{"formula": "NiRu4Ge5", "sg": "C2/m, no. 12", "xc": "HSE", "unit cell volume [Å³]": 266.5, "number of formula units Z": 2}
{"formula": "BaCaCu2Si2", "sg": "P-3m1", "xc": "r2SCAN+SOC", "volume of the unit cell [Å³]": 134.7, "number of atoms in the cell": 6, "volume per atom [Å³]": 22.45}
{"formula": "Mn2SeTe", "sg": "P-6m2, no. 187", "xc": "GGA-PBEsol", "remark": "not the ground state", "unit cell volume [Å³]": 77.17, "number of atoms in the cell": 4, "volume per atom [Å³]": 19.29}
{"formula": "BS", "sg": "R-3m, no. 166", "xc": "r2SCAN+rVV10", "cell volume V (hexagonal axes, 24 atoms) [Å³]": 330.5}
{"formula": "Pd5Ni2", "sg": "C2/c, no. 15", "xc": "r²SCAN", "unit cell volume (Z = 4) [Å³]": 392.8, "volume per atom [Å³]": 14.03}
{"formula": "GaNi2Nb", "sg": "Immm, no. 71", "xc": "HISS", "volume of the conventional unit cell [Å³]": 102.8, "number of atoms in the cell": 8}
{"formula": "Zr2Ir", "sg": "I4/mmm", "xc": "AM05", "unit cell volume (6 atoms) [Å³]": 112.5}
{"formula": "RhAgS2", "sg": "R-3m, no. 166", "xc": "HSE", "unit-cell volume (hexagonal axes) [Å³]": 231.5, "number of atoms in the cell": 12}
{"formula": "NbW2", "sg": "P-3m1", "xc": "r2SCAN+SOC", "cell volume V (Z = 2) [Å³]": 98.81}
{"formula": "CaCrF4", "sg": "I4/mcm", "xc": "r2SCAN+U", "conventional cell volume (Z = 4) [Å³]": 311.3, "volume per atom [Å³]": 12.97}
{"formula": "GaAlSb2", "sg": "P-4m2, no. 115", "xc": "PET-OMat-S (machine-learned potential)", "cell volume V [Å³]": 120.5, "number of atoms in the cell": 4}
{"formula": "PbK2O3", "sg": "Cmcm, no. 63", "xc": "SevenNet-0 (machine-learned potential)", "unit cell volume [Å³]": 474.1, "number of formula units Z": 4}
{"formula": "CdAg2GeSeTe3", "sg": "Cm, no. 8", "xc": "MACE-MPA-0 (machine-learned potential)", "cell volume (Z = 2) [Å³]": 510.0}
{"formula": "scheelite-type ReKO4", "xc": "r²SCAN", "unit cell volume [Å³]": 405.8, "number of formula units Z": 4, "volume per atom [Å³]": 16.91}
{"formula": "NbTaCoSb3", "sg": "I2_12_12_1, no. 24", "xc": "PET-OMat-S (machine-learned potential)", "cell volume [Å³]": 474.8, "number of atoms in the cell": 24, "volume per atom [Å³]": 19.78}
{"formula": "Fe5NaO8", "sg": "R3m, no. 160", "xc": "r2SCAN+U", "unit cell volume (hexagonal axes) [Å³]": 922.3, "number of formula units Z": 6, "volume per atom [Å³]": 10.98}
{"formula": "NbTi", "sg": "Pm-3m, no. 221", "xc": "GGA-PBE", "cell volume (2 atoms) [Å³]": 34.88}
{"formula": "NbTl2NaTe4", "sg": "I-42m, no. 121", "xc": "r2SCAN+rVV10", "unit cell volume (16 atoms) [Å³]": 543.4}
{"formula": "Al2CS", "sg": "I-42d, no. 122", "xc": "r2SCANh", "unit cell volume [Å³]": 242.4, "number of formula units Z": 4}
{"formula": "Al4In2Sb3As3", "sg": "Cm, no. 8", "xc": "r²SCAN", "unit cell volume [Å³]": 665.4, "number of formula units Z": 2}
{"formula": "BiIn3Cu4", "sg": "C2/m, no. 12", "xc": "GGA-PBEsol", "unit cell volume (Z = 4) [Å³]": 601.3}
{"formula": "LiNb6O12", "sg": "P21/c", "xc": "r2SCANh", "cell volume (Z = 2) [Å³]": 428.3}
{"formula": "SnSSe", "sg": "P-3m1", "xc": "r2SCAN+rVV10", "unit-cell volume [Å³]": 147.8, "number of formula units Z": 2}
{"formula": "BiTlO2", "sg": "Pm, no. 6", "xc": "HSE", "cell volume (12 atoms) [Å³]": 266.4}